First-principles data

At the r2SCAN meta-GGA level, trigonal SnTlV₂Ti₇C₈ in P3m1 shows a cell volume (19 atoms) of 220.4 Å³.
At the PET-OMat-S (machine-learned potential) level, rhombohedral GaAlS₃ in R3c shows a unit cell volume (hexagonal axes) of 543.4 Å³ and a number of atoms in the cell of 30.
According to r2SCAN meta-GGA, hexagonal Bi₂ZnNb₆ in P-62m has a unit-cell volume (9 atoms) of 176.1 Å³ and a volume per atom of 19.56 Å³.
At the r²SCAN+D3(BJ) level, 3R-tungsten(IV) sulfide in R3m shows a cell volume V (hexagonal axes, Z = 3) of 161.6 Å³.
At the r2SCAN meta-GGA level, monoclinic RuPS in P2₁/c shows a cell volume V of 180.4 Å³, a number of formula units Z of 4 and a volume per atom of 15.03 Å³.
At the HISS level, cubic PbMn in P2₁3 shows a cell volume (Z = 4) of 194.0 Å³.
According to rev-vdW-DF2, tetragonal AlInS₂ in I-4m2 has a unit-cell volume of 181.6 Å³, a number of formula units Z of 2 and a volume per atom of 22.70 Å³.
At the GGA-PBEsol level, cubic NbZrSrKO₆ in F-43m shows a unit cell volume of 535.7 Å³ and a number of formula units Z of 4.
According to PET-MAD-S 1.6+D3(BJ) (machine-learned potential), monoclinic C₁₀F₈ in P2₁/c has a unit-cell volume of 433.8 Å³, a number of formula units Z of 2 and a volume per atom of 12.05 Å³.
According to GGA-PBEsol, zinc-blende GaSb in F-43m has a unit-cell volume of 228.3 Å³ and a number of formula units Z of 4.
According to GGA-PBE, Al2PAs in R3m has a volume of the conventional unit cell (hexagonal axes) of 265.9 Å³, a number of formula units Z of 3 and a volume per atom of 22.16 Å³.
At the r²SCAN+U level, Cu8CoAl15O32 in C2/m shows a volume of the unit cell (112 atoms) of 1045 Å³.
According to vdW-DF3-opt1, SrPtTeO6 in P312 has a volume of the unit cell of 127.7 Å³ and a number of atoms in the cell of 9.
At the DFT-LDA level, cubic MoCl₃ (molybdenum(III) chloride) in Pm-3m shows a unit cell volume (4 atoms) of 102.0 Å³.
At the r2SCAN meta-GGA level, ErPt5 in P6/mmm shows a unit cell volume of 107.3 Å³ and a number of atoms in the cell of 6.
At the r²SCAN+U level, rhombohedral RbFeSe₂O₇ in R-3m shows a conventional cell volume (hexagonal axes) of 1049 Å³, a number of atoms in the cell of 66 and a volume per atom of 15.90 Å³.
At the GGA-PBEsol level, AgFeO2 in C2/c shows a cell volume V (Z = 4) of 173.1 Å³.
At the DFT-LDA level, monoclinic InTlCaBr₄ in Cm (remark: doubtful: it relaxed to a cell whose proportions differ from the given one's by over 8%) shows a unit cell volume of 409.4 Å³, a number of formula units Z of 2 and a volume per atom of 29.24 Å³.
According to PBEsol+D3(BJ), tetragonal Al₂PBi in I-42d has a volume of the unit cell of 395.1 Å³, a number of atoms in the cell of 16 and a volume per atom of 24.69 Å³.
According to MACE-MPA-0 (machine-learned potential), trigonal In₂SiGeO₆ in P31m has a conventional cell volume of 147.2 Å³ and a number of formula units Z of 1.
At the HSE06 hybrid DFT level, rhombohedral ZnFeLa₂O₆ in R-3 shows a conventional cell volume (hexagonal axes) of 348.2 Å³, a number of formula units Z of 3 and a volume per atom of 11.61 Å³.
According to DFT-LDA, NiP2 in Pnnm has a cell volume V of 79.07 Å³ and a number of atoms in the cell of 6.
According to WC, Ti2PdAl8 in P4/mmm has a cell volume V (11 atoms) of 176.4 Å³.
According to r2SCAN meta-GGA, monoclinic Fe₇Zr₂ in C2/m has a conventional cell volume of 252.2 Å³ and a number of formula units Z of 2.
At the r2SCAN meta-GGA level, tetragonal ordered BaTe₀.₅Se₀.₅ in P4/mmm shows a volume of the conventional unit cell (4 atoms) of 139.9 Å³.
According to GGA-PBEsol, tetragonal Sc₂Ga₅InN₈ in P-42m has a cell volume V of 200.4 Å³ and a number of formula units Z of 1.
According to HSE06 hybrid DFT, rhombohedral SnGe₃Se₃Te in R3m has a volume of the conventional unit cell (hexagonal axes) of 612.4 Å³ and a number of atoms in the cell of 24.
According to HSEsol, MgCdZnTe3 in R3m has a unit-cell volume (hexagonal axes) of 569.0 Å³ and a number of formula units Z of 3.
At the GFN1-xTB (tight binding) level, rhombohedral Sn₃GeSi₁₀ in R3m shows a cell volume V (hexagonal axes, 42 atoms) of 1015 Å³.
According to GGA-PBEsol, tetragonal Ag₂SrGeSi in I4mm has a volume of the unit cell (10 atoms) of 201.6 Å³.
According to r²SCAN+rVV10, orthorhombic C₁₄H₁₅NO₂ in Aea2 has a cell volume of 1133 Å³ and a number of formula units Z of 4.
At the GGA-PBEsol level, Hf2Ti2CrN5 in Imm2 shows a unit cell volume of 201.8 Å³, a number of atoms in the cell of 20 and a volume per atom of 10.09 Å³.